DFT results

| crystal | space group | case | method | surface ionization energy [eV] | measured |
|---|---|---|---|---|---|
| Gd₂IrO₆ (0 0 1) surface | #19 | O-terminated, with O, O and Ir beneath, from the bulk band edges | r2SCAN | 6.7 | - |
| tin monoxide (1 3 0) surface | #31 | terminated by O (out of SnO), with Sn (out of SnO) and SnO beneath, from the bulk band edges | HSE06 | 5.3 | SnO (P4/nmm): surface ionisation energy 4.65 eV (film, p-type, measured in air, photoelectron spectroscopy in air) |
| ordered Hg₀.₅Zn₀.₅S (0 1 0) surface | #26 | HgS-terminated, with Zn beneath, from the bulk band edges | r2SCAN | 5.9 | - |
| olivine-type Ca₂GeS₄ (1 1 0) surface | - | S-terminated, with S beneath, from the bulk band edges | r²SCAN+rVV10 | 6.9 | - |